| crystal | space group | method | result |
|---|---|---|---|
| potassium tetrafluorocuprate(II) | Cmce | constrained RPA (on PBEsol's bands without spin) | U_cRPA (frontier d bands) 2.7 eV; U_cRPA/W for the frontier d states 5.05; ratio of the intersite electron-transfer energy cost to the hopping-induced orbital broadening 5.44 |
| KMnSbCl6 | P312 | constrained RPA (on PBEsol's bands without spin) | U_cRPA (frontier d bands) 4.2 eV; intra-atomic exchange parameter J_cRPA for the frontier d states 0.47 eV; U_cRPA/W for the frontier d states 5.03; ratio of the intersite electron-transfer energy cost to the hopping-induced orbital broadening 25.78 |